Computed values

MnSb (space group P63/mmc) | DFT-PBEsol | unit cell volume 75.13 Å³ | number of atoms in the cell 4
tetragonal Nb-Ni compound NbNi (space group P4/nmm, No. 129) | DFT-PBEsol | cell volume 56.49 Å³ | number of formula units Z 2 | volume per atom 14.12 Å³
rhombohedral Co4Sb4TeSe3 (space group R3, No. 146) | PET-OMat-S (machine-learned potential) | volume of the unit cell (hexagonal axes, 36 atoms) 679.5 Å³
orthorhombic tantalum niobium oxide TaNbO5 (space group Cmmm, No. 65) | r2SCAN+rVV10 | unit cell volume 524.6 Å³ | number of formula units Z 4
HfZrTi2O8 (space group Cm) | DFT-PBEsol (remark: doubtful: this method may have relaxed the cell to another structure than the given one) | cell volume 305.7 Å³ | number of atoms in the cell 24
tetragonal lead bismuth niobate (space group I4/mmm, No. 139) | hybrid DFT (HSE06) | cell volume V (Z = 2) 376.3 Å³
tetragonal praseodymium(III) hydride (space group I4/mmm, No. 139) | DFT (r2SCAN) | cell volume V 82.40 Å³ | number of formula units Z 2 | volume per atom 10.30 Å³
monoclinic manganese(III) oxide hydroxide (space group Cc, No. 9) | r2SCAN+U+rVV10 | volume of the conventional unit cell 146.9 Å³ | number of formula units Z 4 | volume per atom 9.180 Å³
tetragonal CsRbGeBr4 (space group I4mm, No. 107) | HISS | cell volume V (14 atoms) 533.9 Å³ | volume per atom 38.14 Å³
rhombohedral NbGe2Sb (space group R3m, No. 160) | DFT-PBEsol | conventional cell volume (hexagonal axes) 241.3 Å³ | number of atoms in the cell 12 | volume per atom 20.11 Å³
cubic tungsten silicide (space group Fm-3m, No. 225) | PET-OMAD-S (machine-learned potential) | unit cell volume (12 atoms) 197.9 Å³ | volume per atom 16.49 Å³
tetragonal samarium bismuth oxide Sm8Bi3O9 (space group I-4m2, No. 119) | r2SCAN+rVV10 | unit cell volume (40 atoms) 804.0 Å³ | volume per atom 20.10 Å³
MgTi2O4 (space group I41/a) | r2SCAN+U | unit cell volume (28 atoms) 314.4 Å³
tetragonal nickel aluminum silicide Ni5Al3Si7 (space group I-4m2, No. 119) | DFT (r2SCAN) | unit cell volume (30 atoms) 399.9 Å³ | volume per atom 13.33 Å³
Mn2FePb (space group F-43m) | DFT (r2SCAN) (remark: not the ground state) | cell volume V (16 atoms) 266.2 Å³
monoclinic Nb-Cu compound NbCu (space group P2/m, No. 10) | hybrid DFT (HSE06) | volume of the unit cell 89.28 Å³ | number of atoms in the cell 6
Y2Co2Ga (space group C2/c) | r2SCAN+rVV10 | unit cell volume (Z = 4) 362.5 Å³ | volume per atom 18.13 Å³
hexagonal Nb-W-Co compound NbWCo4 (space group P-6m2, No. 187) | DFT-PBEsol | unit cell volume 142.6 Å³ | number of atoms in the cell 12
triclinic AuSeH (space group P-1, No. 2) | DFT (LDA) (remark: doubtful: it relaxed to a cell whose proportions differ from the given one's by over 8%) | cell volume V (6 atoms) 112.5 Å³ | volume per atom 18.75 Å³
triclinic sodium nickel iron oxide Na2NiFeO4 (space group P-1, No. 2) | DFT (r2SCAN) | unit cell volume (Z = 1) 81.36 Å³
rhombohedral Si2GeSn (space group R3m, No. 160) | DFT (r2SCAN) | unit-cell volume (hexagonal axes) 289.5 Å³ | number of formula units Z 3 | volume per atom 24.12 Å³
tetragonal Ag2CdGeTe4 (space group I-4, No. 82) | hybrid DFT (HSE06) | volume of the conventional unit cell (16 atoms) 519.4 Å³
trigonal zirconium sulfide Zr2S (space group P-3m1, No. 164) | DFT-PBEsol (remark: doubtful: two programs disagree under PBEsol) | conventional cell volume (3 atoms) 59.11 Å³
tetragonal Hf-Nb-Ir compound HfNbIr6 (space group P4/mmm, No. 123) | DFT (r2SCAN) | unit-cell volume (8 atoms) 120.5 Å³ | volume per atom 15.06 Å³
rhombohedral Pd-Co-Ag-In compound Pd3Co2AgIn2 (space group R3m, No. 160) | hybrid DFT (HSE06) (remark: doubtful) | cell volume (hexagonal axes, Z = 3) 390.9 Å³
orthorhombic Ti-Ta-V-Mn compound Ti4Ta3VMn2 (space group Amm2, No. 38) | hybrid DFT (HSE06) (remark: doubtful: it relaxed to a cell whose proportions differ from the given one's by over 8%) | volume of the unit cell (Z = 2) 310.6 Å³
tetragonal Co-Zr-Ti compound Co2ZrTi2 (space group I4/mmm, No. 139) | DFT-PBEsol | cell volume V (10 atoms) 155.3 Å³ | volume per atom 15.53 Å³
hexagonal lithium copper telluride LiCuTe (space group P63mc, No. 186) | r2SCAN+rVV10 | volume of the unit cell (Z = 2) 111.1 Å³
vacancy-ordered double perovskite Cs2PtBr6 (space group Fm-3m) | DFT (LDA) | cell volume V 1094 Å³ | number of atoms in the cell 36
tetragonal SiH2Se (space group I-4, No. 82) | r2SCAN+D4 | unit cell volume 615.4 Å³ | number of atoms in the cell 32
rock-salt titanium(IV) carbide | DFT-PBEsol | conventional cell volume (Z = 4) 79.21 Å³
cubic Mn-Pt-Ag-Sn compound MnPtAgSn (space group F-43m, No. 216) | DFT-PBEsol | cell volume V (16 atoms) 265.6 Å³